Computed values

Calculations on NbN (niobium(III) nitride) in Pm-3m with HSE06 yield a density of states within about 0.4 eV of the Fermi level of 0.592 states/eV per atom.